DFT results

## Pb$_2$CdO$_2$Cl$_2$ (C2/m, #12)
r2SCAN+rVV10 results
O 2p PDOS per atom integrated over occupied states: 5.0
occupied O 2p band center relative to the valence band maximum: -2.37 eV
Cl 3p PDOS per atom integrated over occupied states: 5.6
occupied Cl 3p band center relative to the valence band maximum: -2.53 eV